First-principles data

BiSn2In3 (P21/m) / r²SCAN / hyperbolic bandwidth 0.00 eV / average interband ε₂ between 800 and 2500 nm 72
AmS2Br2 (C2/m) / r2SCAN+rVV10 / ionization potential of the 2D sheet 6.39 eV / monolayer electron affinity 6.14 eV / single-layer total magnetization 5 μB per formula unit / monolayer thickness between outermost atomic centers 4.12 angstrom / stacking period per layer in the parent crystal 6.53 angstrom / closest atomic contact between neighboring layers 3.72 angstrom
InIr2Nb2Sb (I-42d) / r2SCAN + SOC (remark: The undoped crystal's own electrons and holes change the coefficient by 10 μV/K or more up to 10¹⁸ per cm³ at 600 K and up to 10¹⁹ at 900 K, and the second set's often at heavier doping and lower temperature too. Those values, of which some even have their sign reversed, hang on the gap, and on giving electrons and holes the same relaxation time. HSE06 gives these bands a gap of 1.00 eV) / undoped Seebeck coefficient at 300 K -126 μV/K / undoped Seebeck coefficient at 600 K -86 μV/K / undoped Seebeck coefficient at 900 K -106 μV/K
Pb2MgLi6 (P-3m1) / r²SCAN / volume-specific absorption cross-section σ_abs/V of a small sphere in H₂O (400–700 nm) 12 μm²/μm³ / volume-specific absorption cross-section σ_abs/V of a small sphere in H₂O (700–1350 nm) 4.6 μm²/μm³
Zn5La6Sb (Cmmm) / r²SCAN / volume-specific absorption cross-section σ_abs/V of a small sphere in H₂O (400–700 nm) 20 μm²/μm³ / volume-specific absorption cross-section σ_abs/V of a small sphere in H₂O (700–1350 nm) 4.2 μm²/μm³
Li2CN2 (101) (I4/mmm) with a SiO2 (100) (I-42d) overlayer / r2SCAN+rVV10 / minimum interfacial distance 1.72 angstrom
P3221 SiO2(10-10) on C2/c Nb2O5(100) / r2SCAN+rVV10 with HSE06 band edges / valence band discontinuity ΔEv (positive if higher in SiO2) -1.07 eV / conduction band discontinuity ΔEc (positive if higher in SiO2) 2.68 eV
Al2Ga8In (C2/m) / r²SCAN / ε2^inter(0.5 eV) 168 / ε2^inter(0.75 eV) 102 / ε2^inter(1 eV) 76 / ε2^inter(1.25 eV) 64 / ε2^inter(1.5 eV) 51 / ε2^inter(2 eV) 35
orthorhombic manganese orthovanadate / Boltzmann equation in r2SCAN+U (remark: without scattering by spins) / r2SCAN+U Boltzmann-transport phonon thermal conductivity anisotropy factor (highest/lowest direction) at T = 300 K 1.23 / minimum over directions of the lattice thermal conductivity κl at 300 K from Boltzmann transport using r2SCAN with a Hubbard U correction 3.68 W/mK / average lattice thermal conductivity at 300 K (r2SCAN+U) 4.10 W/mK
In3Ru (P42/mnm) / r²SCAN / average ħω_LO 23 meV
SrBaSb (F-43m) / r2SCAN+rVV10 / dip position in the reflection spectrum 740 nm / dip reflectivity R_dip 11 %
Hf2MnBa3O9 (P-3m1), at a temperature of 300 K / r2SCAN+U / frequency below which phonons contribute 50% of κL 61 cm-1 / frequency below which phonons contribute 90% of κL 242 cm-1
InPt4Ca2Sb3 (P-4m2) / r²SCAN / Fermi-level DOS including spin-orbit effects 0.48 per eV per atom
Hf2ZnSrO6 (P-1) / r²SCAN / E_f -3.2 eV/atom
lithium hexafluorophosphate (R-3), positive charge carriers (holes) / HSE06 + SOC (remark: The holes are so heavy that they may hop rather than move in bands, which the calculation assumes) / thermopower S with 1e+18 carriers/cm³ at 600 K 942 μV/K / thermopower S with 1e+19 carriers/cm³ at 600 K 744 μV/K / thermopower S with 1e+20 carriers/cm³ at 600 K 545 μV/K / thermopower S with 1e+21 carriers/cm³ at 600 K 346 μV/K
VTi2Se6 (C2/m) / r2SCAN+rVV10 / exfoliation energy per unit area 19.9 meV Å⁻² / per-atom exfoliation energy 70 meV per atom / exfoliation energy for a more favorable stacking order 22.1 meV Å⁻² / N(EF) of the monolayer 0.30 per eV per atom / single-layer work function Φ 5.71 eV